We ran r2SCAN meta-GGA on CaCu3Si4O12 [Im-3] and found that its magnetic moment per formula unit is 3.0 μB.